Computed values

AuIrZr<sub>4</sub> in #216 / r²SCAN / mean Bader charge (Zr) 1.18 e / mean Bader charge (Ir) -2.74 e / mean Bader charge (Au) -2.00 e